Formula & Symmetry & Theory & Remark & Result \\
\hline
Y₂CN₂O₂ & P3̄m1 & DFT-LDA & doubtful: it includes the strain energy of another functional's geometry & E_f -2.5 eV/atom \\
RbYHgS₃ & Cmcm & r2SCAN+rVV10 shifted to the HSE06 gap & - & E_onset (direct absorption, α = 1/μm) 3.01 eV; calculated onset energy in excess of the band gap Eg 0.05 eV; E_onset (direct absorption, α = 10/μm) 3.87 eV; direct-transition absorption coefficient α(589 nm) 0.00 per μm; η_max of an ideal 0.5 μm thick solar cell (direct transitions only) 4.4 % \\
Mn₂CoPo & P4/nmm & r2SCAN meta-GGA & - & cell volume per atom 21 Å3/atom \\
Ca₂PbI₆ & R3̄m & r2SCAN+rVV10 & - & average net Bader charge per Ca atom 1.52 e; average net Bader charge per Pb atom 0.99 e; average net Bader charge per I atom -0.67 e \\
Ca₃Sn₂GeF₁₈ & R32 & vdW-DF2 & doubtful: it includes the strain energy of another functional's geometry & E_f -3.2 eV/atom \\
chalcopyrite-type ZnSnSb₂(110)/chalcopyrite AgGaTe₂(110) heterostructure & - & r2SCAN+rVV10 & not checked against measurements & band offset VBM(film) − VBM(substrate) 0.47 eV; band offset CBM(film) − CBM(substrate) -0.09 eV \\
Hf₂V₃Ni & R3̄m & r2SCAN meta-GGA & - & rigidity modulus 69.4 GPa; Young modulus 183 GPa; Poisson's coefficient ν 0.32; volumetric mass density 10.1 g/cm^3; incompressibility K 167 GPa; Ranganathan–Ostoja-Starzewski anisotropy index 0.11 \\
AgPdTe & P4/nmm & HSE06 hybrid DFT & - & calculated bandgap 0.0 eV \\